With Boltzmann equation in PET-OMAD, on a structure that the potential relaxed and DFT didn't, we obtain for Sn5Te6 [R-3m] (temperature: 300) a mean relative phonon linewidth at 300 K (BTE, machine-learning potential) of 2.56 %, a fractional contribution of the wave-like channel to κ_ph at T = 300 K from the BTE using a machine-learning potential (MLP) of 14.81 %, a four-phonon scattering rate normalized to the total rate for heat-carrying phonons at 300 K (BTE with MLP force constants) of 13.9 % and a phonon MFP at 50% of cumulative κ_L at 300 K from the Boltzmann transport equation with an MLIP of 13.2 nm.